Calculated properties

[DFT (r2SCAN)] TiTa3Nb4 (space group P4/mmm): magnitude of the Nb quadrupole coupling constant = 17.2 MHz, highest nuclear quadrupole resonance frequency of niobium = 2.63 MHz
[DFT (r2SCAN)] BaV2As2 (space group I4/mmm): magnitude of the V quadrupole coupling constant = 0.880 MHz, highest nuclear quadrupole resonance frequency of vanadium = 0.189 MHz, electric field gradient Vzz at As = 1.53 ×10²¹ V/m², As quadrupolar asymmetry parameter ηQ = 0.00, magnitude of the As quadrupole coupling constant = 11.5 MHz, highest nuclear quadrupole resonance frequency of arsenic = 5.75 MHz
[r²SCAN+U] Rb2AcPuO6 (space group Fm-3m): magnitude of the O quadrupole coupling constant = 3.00 MHz, highest nuclear quadrupole resonance frequency of oxygen = 0.900 MHz
[DFT (r2SCAN)] MgTi2O5 (space group Cmcm): magnitude of the Ti quadrupole coupling constant = 11.3 MHz, highest nuclear quadrupole resonance frequency of titanium = 2.29 MHz